First-principles data

* KIn(SeO4)2 (space group R-3): r2SCAN electron effective mass in the ab plane 0.50 m₀, m<sub>e</sub>*[001] 0.72 m₀
* CaBi3O6 (space group R-3): r2SCAN + SOC (remark: The undoped crystal's own electrons and holes change the coefficient by 10 μV/K or more up to 10²¹ per cm³ at 300 K, up to 10²¹ at 600 K and up to 10²¹ at 900 K, and the second set's often at heavier doping and lower temperature too. Those values hang on the overlap, and on giving electrons and holes the same relaxation time. r2SCAN can close a real gap. HSE06 gives these bands no gap) intrinsic σ/τ along the a axis at 300 K 21 ×10¹⁸ per Ω m s, intrinsic σ/τ along the a axis at 600 K 21 ×10¹⁸ per Ω m s, intrinsic σ/τ along the a axis at 900 K 20 ×10¹⁸ per Ω m s, intrinsic electrical conductivity in the c direction divided by the relaxation time at 300 K 400 ×10¹⁸ per Ω m s, intrinsic electrical conductivity in the c direction divided by the relaxation time at 600 K 390 ×10¹⁸ per Ω m s, intrinsic electrical conductivity in the c direction divided by the relaxation time at 900 K 370 ×10¹⁸ per Ω m s
* Sr<sub>2</sub>FeNbO<sub>6</sub> (space group P2<sub>1</sub>/c): HSE06 magnitude of the largest Fe magnetic moment within atomic spheres 4.06 μ_B
* I-42d CuAlTe2(001) on P-4m2 InGaAs2(001) [zincblende (100)], fit 4: r2SCAN+rVV10 closest approach of atoms across the junction 2.34 Å
* PbLa2Br2 (space group R-3m): r2SCAN+rVV10 shortest La–Br distance 3.12 Å, shortest Pb–La distance 3.22 Å
* TiSi<sub>2</sub>O<sub>6</sub> (space group C2/c), Ti<sub>i</sub>: r2SCAN with HSE06 band edges (remark: further charges may be stable) charge-state transition level (4+/3+) referenced to the VBM 1.31 eV, charge-state transition level (4+/3+) under the CBM 3.90 eV, charge-state transition level (3+/2+) referenced to the VBM 3.03 eV, charge-state transition level (3+/2+) under the CBM 2.18 eV, charge-state transition level (2+/+) referenced to the VBM 3.62 eV, charge-state transition level (2+/+) under the CBM 1.60 eV
* C<sub>18</sub>H<sub>32</sub>MnN<sub>2</sub>O<sub>8</sub>P<sub>2</sub> (space group P-1): r2SCAN+rVV10 depth of the opposite-spin VBM below the overall VBM 2.48 eV, E<sub>CBM</sub>(opposite spin) − E<sub>CBM</sub> 0.02 eV
* Ba<sub>2</sub>Cu<sub>2</sub>ZrS<sub>5</sub> (space group C2/m), calculated at 300 K: r2SCAN force from third-order IFCs as % of that from second-order IFCs at classical thermal displacements 22, percentage share of four-phonon interactions in the scattering of heat-conducting phonons 13, percentage of κ<sub>lat</sub> carried by phonon coherences 10
* NiIrCuGa (space group F-43m): r2SCAN density of states at the Fermi energy including spin-orbit interaction 0.42 per eV per atom
* CrH<sub>2</sub>F<sub>2</sub> (space group C2/m): r2SCAN+U+rVV10 Weiss temperature θ<sub>W</sub> 9.7 K
* low-temperature La<sub>2</sub>WO<sub>6</sub>: HSE06 formation enthalpy -3.08 eV atom⁻¹ [experiment: La2WO6 (phase not stated): formation enthalpy = -2807 kJ/mol]
* Y<sub>2</sub>HfAs<sub>3</sub> (space group P-3m1), at the lattice parameters of Y<sub>2</sub>HfP<sub>3</sub>: AM05 near-Fermi-level density of states (DOS, window half-width ≈ 0.2 eV) 0.263 states/eV per atom